Simulation summary

With r2SCAN+rVV10, we obtain for CrCu2S4 (I-42m, tetragonal) (absolute temperature 300 K) a median phonon mean free path for heat conduction of 40 nm, a thermal-conductivity-weighted median phonon group velocity of 2.7 km s⁻¹ and a thermal-conductivity-weighted median phonon lifetime of 14 ps.
Calculations on FeRbSe2 (C2/c, monoclinic) with HSE06 yield a computed bandgap of 2.05 eV.
Calculations on Sc2KRbS4 (P-6m2, hexagonal) with WC yield an average volume per atom of 22.8 Å³ per atom.
Calculations on SnIn2ZnP4 (I-42m, tetragonal) with r2SCAN+SOC yield a SO split-off energy of 0.086 eV, a SOC-induced valence-band spin splitting of 0.00 meV and a conduction-band spin splitting Δc of 0.00 meV.
With rVV10, we obtain for a 2D slab of TaHfSe2Te2 (P2/m, monoclinic) (1L) an energy of cleavage of 0.45 J/m^2.
Calculations on IrSr2BaO6 (P21/c, monoclinic) with r2SCAN shifted to the HSE06 gap yield a refractive index n in the crystallographic c direction at λ = 589 nm of 2.47, a refractive index along the b axis at 589 nm of 2.53 and a refractive index along a* (λ = 589 nm) of 2.68.
Calculations on BaCoF5 (P212121) with r2SCAN+U yield an elastic constant C11 of 41.7 GPa, an elastic constant C12 of 36.0 GPa, an elastic constant C13 of 25.5 GPa, an elastic constant C22 of 77.6 GPa, an elastic constant C23 of 32.2 GPa and an elastic constant C33 of 117 GPa.
Calculations on rutile NbO2 (P42/mnm) with MACE-MPA-0 (machine-learned potential) yield a lowest optical phonon frequency at Γ (imaginary shown as negative) of 98.72 cm⁻¹.
With r2SCAN+rVV10, we obtain for InSiTe (R-3m, rhombohedral) a ratio of bulk modulus to shear modulus of 1.51, a vl of 3.44 km s⁻¹, a S-wave velocity VS of 2.04 km s⁻¹, an average sound velocity of 2.26 km s⁻¹, a Debye characteristic temperature of 217 K and a minimum lattice thermal conductivity κ_min of 0.43 W/mK.
Calculations on Zn2Ba2O2TeSe (P3m1, trigonal) (absolute temperature 300 K) with r²SCAN yield a size of cubic forces relative to harmonic forces in per cent for classical thermal motion of 23, a percent 4-phonon contribution to τ⁻¹ of heat-carrying phonons of 8 and a percentage contribution of tunneling to thermal conductivity of 3.
With r2SCAN+rVV10, we obtain for Y6Te5Se (C2/m) an unscreened free-carrier plasma energy ħω_p of 1.81 eV, an unscreened plasma energy (minimum over polarisation directions) of 1.63 eV, an energy of the lowest plasmon mode of 15.85 eV, a plasmonic quality factor −ε1/ε2 at 633 nm of 0.49, a solar-weighted absorptance of an optically thick sample of 50 % and a T_vis of a 10 nm film of 65 %.
With r2SCAN+rVV10, we obtain for GaBi3Te6 (C2/m, monoclinic) an E_f of -0.28 eV/atom.